{"compound": "RbSbS6", "space_group": "No. 14", "method": "r2SCAN+rVV10", "hull distance [meV atom⁻¹]": 5, "cohesive energy per atom [eV per atom]": 3.19, "density ρ [g cm⁻³]": 3.02, "formation energy with SOC [eV per atom]": -0.430}
{"compound": "Tm2S3", "space_group": "No. 62", "method": "r²SCAN", "remark": "4f levels left out", "hull distance [meV atom⁻¹]": 29, "density ρ [g cm⁻³]": 7.00, "experiment": "density 6.83 g/cm³ (III, Sb2S3 type, single crystal, directly measured density)"}
{"compound": "OsOBr2", "space_group": "No. 71", "method": "r2SCAN+rVV10", "hull distance [meV atom⁻¹]": 0.0, "cohesive energy per atom [eV per atom]": 4.20, "density ρ [g cm⁻³]": 7.32}
{"compound": "KLi2AsS4", "space_group": "No. 121", "method": "r²SCAN", "hull distance [meV atom⁻¹]": 0.0, "cohesive energy per atom [eV per atom]": 3.34, "density ρ [g cm⁻³]": 2.37}
{"compound": "Sr2Al", "space_group": "No. 139", "method": "r²SCAN", "hull distance [meV atom⁻¹]": 74, "cohesive energy per atom [eV per atom]": 2.49, "density ρ [g cm⁻³]": 2.87}
{"compound": "Ba2PuSbO6", "space_group": "No. 12", "method": "r2SCAN+U", "hull distance [meV atom⁻¹]": 0.0, "density ρ [g cm⁻³]": 7.75}
{"compound": "MgTa2O6", "space_group": "Pbcn", "method": "r²SCAN", "hull distance [meV atom⁻¹]": 0.0, "cohesive energy per atom [eV per atom]": 6.99, "density ρ [g cm⁻³]": 7.84, "formation energy with SOC [eV per atom]": -3.137}
{"compound": "RbScGeSe3", "space_group": "P21/m", "method": "r2SCAN+rVV10", "hull distance [meV atom⁻¹]": 5, "cohesive energy per atom [eV per atom]": 4.22, "density ρ [g cm⁻³]": 4.32}
{"compound": "NaLiPuCl5", "space_group": "No. 15", "method": "r2SCAN+rVV10", "hull distance [meV atom⁻¹]": 78, "cohesive energy per atom [eV per atom]": 3.87, "density ρ [g cm⁻³]": 3.47, "formation energy with SOC [eV per atom]": -2.234}
{"compound": "Hg3PaSe2Br6", "space_group": "No. 12", "method": "r2SCAN+rVV10", "hull distance [meV atom⁻¹]": 75, "cohesive energy per atom [eV per atom]": 2.83, "density ρ [g cm⁻³]": 6.10, "formation energy with SOC [eV per atom]": -0.889}
{"compound": "V3BrCl7", "space_group": "Cm", "method": "r2SCAN+U+rVV10", "hull distance [meV atom⁻¹]": 12, "density ρ [g cm⁻³]": 3.10}
{"compound": "AgCuO2", "space_group": "P21/c", "method": "r²SCAN", "hull distance [meV atom⁻¹]": 25, "cohesive energy per atom [eV per atom]": 3.60, "density ρ [g cm⁻³]": 7.30}
{"compound": "La2MgWO6", "space_group": "No. 2", "method": "r2SCAN+U", "hull distance [meV atom⁻¹]": 40, "density ρ [g cm⁻³]": 7.61}
{"compound": "La2Se3", "space_group": "P21/m", "method": "r2SCAN+rVV10", "hull distance [meV atom⁻¹]": 76, "cohesive energy per atom [eV per atom]": 5.59, "density ρ [g cm⁻³]": 5.65, "experiment": "La2Se3 (I-43d): cohesive energy 5.11 eV per atom (heats of formation), density 6.32 g/cm³"}
{"compound": "SrEuNiWO6", "space_group": "F-43m", "method": "r2SCAN+U", "hull distance [meV atom⁻¹]": 45, "density ρ [g cm⁻³]": 7.83}
{"compound": "BaTmNpO6", "space_group": "No. 163", "method": "r²SCAN", "remark": "4f levels left out", "hull distance [meV atom⁻¹]": 88, "density ρ [g cm⁻³]": 6.76}